Simulation summary

r2SCAN with HSE06 band edges gives K$_{\mathrm{Ba}}$ in Ba$_{2}$O$_{6}$SeSr (space group Fm$\bar{3}$m) (defect formation energy minimized over growth conditions) (remark: further charges may be stable) a ΔH$_{f}$ (E$_{F}$ = E$_{VBM}$ + E$_{g}$/2) of 0.29 eV.
r2SCAN with HSE06 band edges gives Li on Sr's site in SrTiO3 (space group Imma) (in the growth that favours it most) (remark: By its imaginary polar vibration the perfect crystal would distort at 0 K, and these numbers are for the undistorted form) a ΔH$_{f}$ (E$_{F}$ = E$_{VBM}$ + E$_{g}$/2) of 1.11 eV.
r2SCAN+rVV10 with HSE06 band edges gives Se$_{\mathrm{S}}$ in MoS$_{4}$Se$_{2}$W$_{2}$ (space group P$\bar{6}$m2) (2h (1/3, 2/3, z) site with z = 0.25, growth conditions minimizing the defect formation energy) a ΔH$_{f}$ (E$_{F}$ = E$_{VBM}$ + E$_{g}$/2) of -0.02 eV.
r2SCAN with HSE06 band edges predicts that F$_{\mathrm{O}}$ in Ca$_{2}$Ge$_{3}$O$_{8}$ (space group C2/m) (4i site, fractional coordinates 0.39, 0, 0.54, growth regime where this defect forms most readily) has a ΔH$_{f}$ (E$_{F}$ = E$_{VBM}$ + E$_{g}$/2) of 0.25 eV.
r2SCAN+rVV10 with HSE06 band edges gives C$_{\mathrm{O}}$ in O$_{3}$PdSe (space group C2/m) (chemical potentials from equilibrium with the compound's decomposition products, position 4i, (x, y, z) = (0.11, 0, 0.87)) a ΔH$_{f}$ (E$_{F}$ = E$_{VBM}$ + E$_{g}$/2) of 4.61 eV.
r2SCAN+rVV10 with HSE06 band edges gives In$_{\mathrm{Cd}}$ in ordered Cd$_{0.25}$Zn$_{0.75}$Se (space group Amm2) (defect formation energy minimized over growth conditions) a ΔH$_{f}$ (E$_{F}$ = E$_{VBM}$ + E$_{g}$/2) of -0.21 eV.
r2SCAN with HSE06 band edges gives Sr vacancy in Sr2Bi2O7 (space group Imma) (site 4c at 0.25 0.25 0.25, in equilibrium with the phases into which the crystal would decompose) a ΔH$_{f}$ (E$_{F}$ = E$_{VBM}$ + E$_{g}$/2) of 3.54 eV.
r2SCAN+rVV10 with HSE06 band edges gives Vac$_{\mathrm{Sr}}$ in strontium magnesium arsenide (SrMg$_{2}$As$_{2}$) (space group P$\bar{3}$m1) (defect formation energy minimized over growth conditions) a ΔH$_{f}$ (E$_{F}$ = E$_{VBM}$ + E$_{g}$/2) of 1.24 eV.
r2SCAN with HSE06 band edges gives Vac$_{\mathrm{Ga}}$ in yttrium gallium oxide (Y$_{4}$Ga$_{2}$O$_{9}$) (space group P2$_{1}$/c) (4e site, x = 0.09, y = 0.67, z = 0.39, in the growth limit that most favours the defect) (remark: further charges may be stable) a ΔH$_{f}$ (E$_{F}$ = E$_{VBM}$ + E$_{g}$/2) of 3.01 eV.
r2SCAN with HSE06 band edges gives Cl$_{\mathrm{O}}$ in calcium aluminum oxide (CaAl$_{2}$O$_{4}$) (space group P2$_{1}$/m) (2e site, x = 0.04, y = 0.25, z = 0.7, in the growth limit that most favours the defect) (remark: further charges may be stable) a ΔH$_{f}$ (E$_{F}$ = E$_{VBM}$ + E$_{g}$/2) of 2.47 eV.
r2SCAN with HSE06 band edges predicts that Al vacancy in AgZn2AlSe4 (space group I-42m) (in the growth that favours it most) (remark: further charges may be stable) has a ΔH$_{f}$ (E$_{F}$ = E$_{VBM}$ + E$_{g}$/2) of 1.75 eV.
r2SCAN+rVV10 with HSE06 band edges gives Sb on Se's site in InSe3 (space group P1) (site 1a at 0.98 0.73 0.35, in the growth that favours it most) (remark: further charges may be stable) a ΔH$_{f}$ (E$_{F}$ = E$_{VBM}$ + E$_{g}$/2) of 0.78 eV.
r2SCAN with HSE06 band edges predicts that Vac$_{\mathrm{Se}}$ in La$_{4}$O$_{7}$Se$_{3}$Si$_{2}$ (space group I4$_{1}$/amd) (4a site, fractional coordinates 0, 0.75, 0.12, growth limit where the defect forms most readily) (remark: further charges may be stable) has a ΔH$_{f}$ (E$_{F}$ = E$_{VBM}$ + E$_{g}$/2) of 1.13 eV.
r2SCAN+rVV10 with HSE06 band edges gives H$_{\mathrm{i}}$ in ordered CdTe$_{0.25}$Se$_{0.75}$ (space group P$\bar{4}$3m) (defect formation energy minimized over growth conditions) a ΔH$_{f}$ (E$_{F}$ = E$_{VBM}$ + E$_{g}$/2) of 1.36 eV.
r2SCAN+rVV10 with HSE06 band edges predicts that Cr$_{\mathrm{Ca}}$ in CaAgBi intermetallic (space group P6$_{3}$mc) (defect formation energy minimized over growth conditions) (remark: further charges may be stable) has a ΔH$_{f}$ (E$_{F}$ = E$_{VBM}$ + E$_{g}$/2) of 0.94 eV.
r2SCAN+rVV10 with HSE06 band edges gives the point defect Clᵢ in AlICl₆ (space group P2₁) (Δμ from equilibrium with the host's decomposition products) (remark: From another starting structure this defect rearranged the whole cell, so a lower form exists, its energies are upper limits, and its levels may be wrong) a ΔH$_{f}$ (E$_{F}$ = E$_{VBM}$ + E$_{g}$/2) of 1.01 eV.